Simulation summary

r2SCAN meta-GGA predicts that PbLu2O2 (lead lutetium oxide) [I4/mmm] has a cell volume (10 atoms) of 193.8 Å³.

MACE-MPA-0 (machine-learned potential) gives Hf6AlSiC4 [P-6m2] a cell volume V (12 atoms) of 179.2 Å³.

r2SCAN meta-GGA predicts that Cu3Si [I4/mmm] has a volume of the unit cell of 185.8 Å³ and a number of atoms in the cell of 16.

DFT (PBEsol) predicts that YScN2 (yttrium scandium nitride) [P3m1] has a unit-cell volume of 152.5 Å³, a number of formula units Z of 3 and a volume per atom of 12.71 Å³.

PBE+U gives RbNiP3O9 [P-6c2] a unit cell volume of 394.2 Å³ and a number of formula units Z of 2.

HSE06 hybrid DFT predicts that Mg2Hg2Zn3Te7 (magnesium mercury zinc telluride) [R3m] has a cell volume V (hexagonal axes, 42 atoms) of 1351 Å³.

MACE-MPA-0 (machine-learned potential) predicts that Pt2CuZn [Pmmm] has a volume of the unit cell of 57.00 Å³, a number of atoms in the cell of 4 and a volume per atom of 14.25 Å³.

PET-OMAD-S (machine-learned potential) gives In3PAs2 [Imm2] a cell volume (Z = 2) of 327.0 Å³.

r2SCAN+D4 predicts that langbeinite-type Tl2Cd2(SO4)3 has a unit-cell volume (Z = 4) of 1094 Å³.

SevenNet-0 (machine-learned potential) gives the Sr-La compound SrLa2 [P-3m1] a unit cell volume of 127.4 Å³ and a number of formula units Z of 1.

DFT (PBEsol) predicts that MgP2 (magnesium phosphide) [Cmce] has a unit cell volume (Z = 12) of 663.1 Å³ and a volume per atom of 18.42 Å³.

PET-OMat-S (machine-learned potential) gives Nb2InC MAX phase a unit cell volume (8 atoms) of 128.9 Å³.

DFT (PBEsol) gives CdHgSSe [R3m] a conventional cell volume (hexagonal axes) of 641.4 Å³, a number of formula units Z of 6 and a volume per atom of 26.73 Å³.

PET-MAD (a learned potential that was trained on r2SCAN), at its own relaxed structure and not DFT's gives InBr [Cmcm] a unit cell volume (Z = 4) of 259.9 Å³.

HSE06 hybrid DFT gives calcite-type AlBO3 [R-3c] a unit cell volume (hexagonal axes) of 236.7 Å³, a number of atoms in the cell of 30 and a volume per atom of 7.890 Å³.

PET-OMat-S (machine-learned potential) predicts that KLiMoN2 (potassium lithium molybdenum nitride) [P-4m2] has a unit-cell volume of 79.95 Å³ and a number of atoms in the cell of 5.

DFT (PBEsol) predicts that WNbSi4 (tungsten niobium silicide) [I4_1/amd] has a cell volume of 333.1 Å³ and a number of formula units Z of 4.

DFT (PBEsol) gives YScCO [R-3m] a unit cell volume (hexagonal axes, 24 atoms) of 363.1 Å³.

PET-OMat-S+D3(BJ) (machine-learned potential) predicts that LaLuTa2O8 (lanthanum lutetium tantalum oxide) [C2] has a volume of the unit cell (24 atoms) of 305.8 Å³.

DFT (PBE) gives orthorhombic NaTaO3 [Pnma] a volume of the unit cell of 242.7 Å³ and a number of atoms in the cell of 20.

DFT (PBEsol) gives GaAl3Sb4 [R3m] a volume of the unit cell (hexagonal axes, 24 atoms) of 696.6 Å³.

HSE06+D3 predicts that KMgH3 (potassium magnesium hydride) [Pm-3m] has a unit cell volume of 59.80 Å³ and a number of formula units Z of 1.

r2SCAN meta-GGA gives CaRhSi (calcium rhodium silicide) [P4/nmm] a unit cell volume of 117.1 Å³ and a number of formula units Z of 2.

r2SCAN meta-GGA gives LaYO3 [P6/mmm] a unit cell volume of 206.0 Å³ and a number of formula units Z of 2.